Calculated properties

Q: What does HSE06 + spin-orbit coupling give for monoclinic SrMg3Si2 (C2/m)?
A: The intrinsic Seebeck coefficient along the least conductive principal axis at 300 K is 32 μV K⁻¹, the intrinsic Seebeck coefficient along the least conductive principal axis at 600 K is 53 μV K⁻¹ and the intrinsic Seebeck coefficient along the least conductive principal axis at 900 K is 71 μV K⁻¹.